DFT results

With r²SCAN+rVV10 shifted to the HSE06 gap, we obtain for C₉H₁₄N₃O₁₀S₃Tb (space group P1̄, #2) a refractive index at long wavelengths of 1.77, an electronic permittivity of 3.14, a refractive index at 589 nm of 1.81, a birefringence at long wavelengths of 0.233, a birefringence at 589 nm of 0.266 and a Abbe number of 26.
With r2SCAN, we obtain for CuRhF6 (space group P-31c) an energy above hull of 9 meV/atom, a cohesive energy of 3.60 eV/atom and a density of 5.19 g/cm³.
With HSE06, we obtain for CuMo₃O₁₀·H₂O (space group Pnma, #62) a sizes of the largest moments within atomic spheres (Cu) of 0.79 μB.
With r²SCAN+rVV10 shifted to the HSE06 gap, we obtain for C₅H₁₀N₂O₅ (space group C2/c, #15) a refractive index at 589 nm (at 25° from c) of 1.46, a refractive index at 589 nm (at 24° from a) of 1.64 and a refractive index at 589 nm (along b) of 1.68.